Computed values

| formula | symmetry | theory | bulk modulus K [GPa] |
|---|---|---|---|
| Mn3Zn | P4/mmm | r2SCAN | 86 |
| Pd6Ni2Fe | Fmmm | r2SCAN | 184 |
| GaAuAg2F6 | C2/m | SevenNet-l3i5 (machine-learned potential) | 42 |
| BaMn2VO8As | R3 | r2SCAN+U | 68 |